## BiVSiO6 (space group Pc, monoclinic)
r2SCAN+rVV10 results
unit cell volume: 967.7 Å³
number of atoms in the cell: 72